We ran band alignment in G0W0 (on r²SCAN's bands) on K₂SnTe₃(111) [No. 2] (remark: about 0.8 eV less on a face of like energy) and found that its surface ionisation energy by G0W0 is 5.49 eV and its surface electron affinity by G0W0 at the most stable face is 4.09 eV. When the (001) surface of orthorhombic SrPbO3 [Pnma] is calculated with G₀W₀@r²SCAN, with the vacuum from r²SCAN, the surface ionisation energy by G0W0 is 6.84 eV and the surface electron affinity by G0W0 is 5.26 eV. We ran band alignment in G0W0 (on r²SCAN's bands) on Al₂CS(0001) [No. 166] and found that its surface ionisation energy by G0W0 is 6.79 eV and its surface electron affinity by G0W0 at the most stable face is 2.95 eV.